{"formula": "ZnHfN2", "sg": "P3m1, trigonal", "xc": "phonons at Γ and the response to a field (r²SCAN)", "static relative permittivity supplied to AMSET": 33.9, "effective energy of the polar optical phonons [meV]": 76}
{"formula": "Na2InAlSn4", "sg": "P21, monoclinic", "case": "temperature: 900, bands: hse06, carriers: electrons, doping: 19", "xc": "phonons at Γ and the response to a field (r²SCAN)", "static relative permittivity supplied to AMSET": 24.5, "effective energy of the polar optical phonons [meV]": 13}
{"formula": "Hf3Co2Cu2Sb4", "sg": "P-4m2, tetragonal", "case": "temperature: 300, bands: hse06, carriers: electrons, doping: 19", "xc": "phonons at Γ and the response to a field (r²SCAN)", "static relative permittivity supplied to AMSET": 24.2, "effective energy of the polar optical phonons [meV]": 30}
{"formula": "GaAsO4", "sg": "I41md, tetragonal", "case": "temperature: 300, bands: hse06, carriers: electrons, doping: 19", "xc": "phonons at Γ and the response to a field (r²SCAN)", "static relative permittivity supplied to AMSET": 20.8, "effective energy of the polar optical phonons [meV]": 73}